DFT results

Sr-Ca-Al compound Sr$_3$Ca$_2$Al$_9$ (R$\bar{3}$m) by DFT (r2SCAN) → intraband plasma frequency 3.22 eV, r.m.s. Fermi speed 4.99 ×10⁵ m/s, ρ$_0$ × λ 26.0 ×10⁻¹⁶ Ω m², minimum plasma frequency 1.46 eV, largest intraband plasma frequency 3.80 eV, electrical resistivity times electron mean free path (ρ·λ) for transport along the best axis 19.3 ×10⁻¹⁶ Ω m²
Ru-Rh-Pt-Al compound RuRhPt$_2$Al$_4$ (P4mm), Au-for-Ru substitution (AuRu), 1 out of 4 by BLYP (remark: doubtful: it includes the strain energy of another functional's geometry) → substitution energy 1.47 eV
Y$_6$PSe$_2$S$_3$ (C2/m) by DFT (r2SCAN) → imaginary part of the interband dielectric function at 0.5 eV 121, imaginary part of the interband dielectric function at 0.75 eV 34, imaginary part of the interband dielectric function at 1 eV 13, imaginary part of the interband dielectric function at 1.25 eV 6.7, imaginary part of the interband dielectric function at 1.5 eV 4.1, imaginary part of the interband dielectric function at 2 eV 2.2
Ca2MnAlO5 (Ima2) by r2SCAN+U → avg. Bader vol. (Ca) 11.6 Å3, avg. Bader vol. (Mn) 7.6 Å3, avg. Bader vol. (Al) 3.6 Å3, avg. Bader vol. (O) 14.6 Å3
lanthanum rhodium silver germanide La$_2$Rh$_3$AgGe$_4$ (P$\bar{4}$m2) by DFT (r2SCAN) → calculated E$_{gap}$ 0.00 eV
barium osmium oxide BaOsO$_3$ (Pm$\bar{3}$m) by DFT (r2SCAN) → barium 5p occupation number per atom 5.9, barium 5p band centre (filled states only, Fermi level at zero) -12.77 eV, osmium 5d occupation number per atom 5.7, osmium 5d band centre (filled states only, Fermi level at zero) -4.24 eV, oxygen 2p occupation number per atom 5.0, oxygen 2p band centre (filled states only, Fermi level at zero) -5.11 eV
ordered Mg$_{0.5}$Zn$_{0.5}$O (P$\bar{6}$m2), at 4.5 gigapascals by DFT (PBEsol) (remark: without LO-TO splitting) → highest optical phonon frequency at Γ 534 1/cm
zinc metagermanate (Pnma), at T = 300 K by DFT (r2SCAN) → wavenumber below which vibrational modes carry 50% of the heat current 76 1/cm, wavenumber below which vibrational modes carry 90% of the heat current 270 1/cm
Mg-Ni-Ga compound MgNi$_4$Ga$_3$ (R$\bar{3}$m), (10$\bar{1}$0) slab, thickness t = 5.9 Å by DFT (PBEsol) → vacuum work function 4.21 eV
hafnium nickel carbide Hf$_2$NiC (Cmcm) by DFT (PBEsol) → density of states within about 0.2 eV of the Fermi energy 0.430 states/eV per atom
Ag6V2O5(AsO4)2 (C2/c) by DFT (r2SCAN) (remark: without LO-TO splitting) → highest optical phonon frequency at Γ 904 1/cm
NiCoRhO4 (P4122) by r2SCAN+U → Co–O nearest-neighbor distance 1.95 Å, Rh–O nearest-neighbor distance 1.99 Å, Ni–O nearest-neighbor distance 2.03 Å